DFT results

(1 1 0)-oriented Al₆Fe surface in Cmcm, terminated by Al over 2 Al by DFT-r2SCAN -> specific surface energy 1.32 J/m2
I₂NpO₂Pr in P4mm by r2SCAN+rVV10 (remark: 4f levels left out) -> computed E_gap 1.37 eV
AuPd₄Te in Cmmm by DFT-r2SCAN -> Te 5p electron count per atom (filled states) 3.9, normalized first moment of the occupied Te 5p projected density of states about EF -5.07 eV
GeTe in Cmc2₁, keeping the SiTe lattice by rev-vdW-DF2 -> density of states within about 0.2 eV of the Fermi energy 0.221 states/eV per atom, average Fermi velocity 3.357 10⁵ m/s
rhombohedral CaSnF₆(011̄2) covered by 413 MAX phase AlTi₄N₃(0001) by r2SCAN+rVV10 (remark: this method failed a lab check: work of separation) -> ideal work of separation 3.43 J/m2
RbKTe in F-43m by r2SCAN+rVV10 -> electron density-of-states effective mass 0.31 m0, conduction band effective density of states Nc at room temperature 4.4e+18 per cm³, energy separation to the next conduction band 2.60 eV, hole effective mass mh* 16 m0, valence-band density-of-states effective mass 32 m0, effective density of states for holes at room temperature 4.6e+21 per cm³
K6Cu2O5 in C2/m by DFT-HSE06 -> computed E_gap 2.81 eV
AmB₃Eu₄O₁₀ in Cm, neutral americium vacancy, Am-rich by DFT-r2SCAN -> ΔEf without atomic relaxation 5.28 eV
AlGeMn₄ in Pmc2₁ by DFT-r2SCAN -> plasma frequency ωp 2.24 eV, Fermi-surface rms average of vF 1.95 ×10⁵ m/s, λ × ρ0 20.8 ×10⁻¹⁶ Ω m², smallest principal plasma frequency 1.85 eV, ωp,max 2.43 eV, resistivity × MFP along the best axis 16.5 ×10⁻¹⁶ Ω m²
As₂PSb in Pm by r2SCAN+rVV10 -> Vzz(Sb) -16.1 ×10²¹ V/m², η of the EFG at Sb 0.25, unsigned quadrupole coupling constant (QCC) of Sb 212 MHz, frequency of the uppermost Sb NQR line 62.7 MHz, Vzz(P) -4.56 ×10²¹ V/m², η of the EFG at P 0.80
Ca₂In₃MgPt₂ in Cm by DFT-r2SCAN -> plasma frequency ωp 4.22 eV, Fermi-surface rms average of vF 5.83 ×10⁵ m/s, λ × ρ0 17.3 ×10⁻¹⁶ Ω m², smallest principal plasma frequency 3.33 eV, ωp,max 4.86 eV, resistivity × MFP along the best axis 12.8 ×10⁻¹⁶ Ω m²
SnO₂(110)/Rh(111) interface by r2SCAN+rVV10 with HSE06 band edges -> barrier height ΦBn 0.15 eV